OFR2 predicts that CrB-type niobium monoboride has a volume of the unit cell of 90.45 Å³, a number of formula units Z of 4 and a volume per atom of 11.31 Å³. revPBE predicts that ordered Ga0.5Al0.5P (No. 115) has a conventional cell volume (4 atoms) of 85.79 Å³. MACE-MPA-0 (machine-learned potential) predicts that Ti2Pd3 (No. 12) has a cell volume V of 155.5 Å³, a number of atoms in the cell of 10 and a volume per atom of 15.55 Å³. PBE gives Fe2PtPd3Ni6 (No. 25) a unit-cell volume (Z = 1) of 152.3 Å³. BEEF-vdW gives SnSi2GeSe8 (No. 5) a unit-cell volume of 718.6 Å³ and a number of atoms in the cell of 24. r²SCAN gives Ga12O17 (No. 12) a unit cell volume of 1252 Å³ and a number of formula units Z of 4. r²SCAN gives NaLiPdF6 (No. 102) a conventional cell volume of 220.1 Å³ and a number of atoms in the cell of 18. LDA predicts that cesium aluminate (No. 227) has a unit cell volume (Z = 8) of 523.6 Å³. PET-OMat-S (machine-learned potential) gives B2 HfRu (No. 221) a conventional cell volume of 34.09 Å³ and a number of atoms in the cell of 2. r²SCAN gives AcCuOS (No. 129) a cell volume (8 atoms) of 145.2 Å³. HISS+SOC predicts that Zr4NiCo (I422) has a cell volume (12 atoms) of 220.0 Å³. TPSS predicts that cubic PbTiO3 (Pm-3m) has a unit cell volume of 61.15 Å³ and a number of atoms in the cell of 5. vdW-DF3-opt2 gives TlBiCl6 (No. 12) a volume of the conventional unit cell of 453.0 Å³ and a number of formula units Z of 2. r²SCAN gives ZrGa2 (Cmcm) a unit cell volume of 438.0 Å³ and a number of atoms in the cell of 24. LDA predicts that MnCo3 (No. 187) (remark: doubtful) has a unit-cell volume of 39.07 Å³ and a number of atoms in the cell of 4. PBEsol predicts that Mg3SnGe2Si2N8 (P1) has a volume of the conventional unit cell (16 atoms) of 189.8 Å³. PET-OMAD-S (machine-learned potential) predicts that Zn3SbI3 (No. 6) has a unit cell volume of 231.9 Å³, a number of atoms in the cell of 7 and a volume per atom of 33.12 Å³. PET-MAD-S 1.6 (machine-learned potential) gives ZrTi3O8 (No. 121) a unit-cell volume of 246.8 Å³, a number of formula units Z of 2 and a volume per atom of 10.28 Å³. PBEsol predicts that GaB2As3 (No. 44) has a unit cell volume (Z = 2) of 194.9 Å³. PET-OMAD-S (machine-learned potential) gives AlB3N4 (No. 215) a conventional cell volume of 55.73 Å³ and a number of formula units Z of 1. LDA predicts that Ba4SbAs (No. 123) has a volume of the unit cell of 238.4 Å³ and a number of formula units Z of 1. r²SCAN gives MnFe2Sn3 (No. 65) a unit cell volume of 225.5 Å³, a number of formula units Z of 2 and a volume per atom of 18.79 Å³. r2SCAN+rVV10 predicts that Ra2CdAs2 (No. 36) has a unit cell volume (Z = 4) of 692.8 Å³. r2SCAN+U gives NiTaO4 (No. 109) a unit cell volume of 257.5 Å³ and a number of atoms in the cell of 24.